First-principles data

r2SCAN+rVV10 gives CsLaS₂ (space group R3̄m, No. 166) a bulk modulus K of 42 GPa.
GGA-PBEsol gives NiAgCu₄Al₂ (space group R3m, No. 160) a bulk modulus K of 152 GPa.
CHGNet 0.3.0 (machine-learned potential) predicts that Lu2CrAlO6 (space group P4/mmm) (remark: not the ground state) has a bulk modulus K of 195 GPa.
r2SCAN meta-GGA predicts that BiOsO₄ (space group P1̄, No. 2) has a bulk modulus K of 140 GPa.
r2SCAN meta-GGA predicts that TiRhCuGa (space group F4̄3m, No. 216) has a bulk modulus K of 180 GPa.
r2SCAN meta-GGA gives La₆In₅Sb (space group Immm, No. 71) a bulk modulus K of 50 GPa.
r2SCAN meta-GGA predicts that GdBiFe2O6 (space group Pm) has a bulk modulus K of 115 GPa.
r2SCAN meta-GGA predicts that TiHg (space group P4/mmm, No. 123) has a bulk modulus K of 113 GPa.
SevenNet-0 (machine-learned potential) gives ordered YAs₀.₅P₀.₅ (space group P4/mmm, No. 123) a bulk modulus K of 78 GPa.
GGA-PBEsol predicts that ZrAuGa (space group P6̄m2, No. 187) has a bulk modulus K of 140 GPa.
SevenNet-0+D3(BJ) (machine-learned potential) predicts that BaS₂O₆ (space group R3, No. 146) has a bulk modulus K of 10 GPa.
r2SCAN meta-GGA gives Ba₂Zr₆O₁₃ (space group C2/m, No. 12) a bulk modulus K of 119 GPa.